Task: estimate the r2SCAN+rVV10 result for amorphous Si$_{0.62}$Ba$_{0.38}$O$_{x}$ (remark: a learned potential made the glass; this method failed its lab check; its conductivities tend to be low).
Answer: Allen-Feldman thermal conductivity (600 K) 0.614 W/(m K)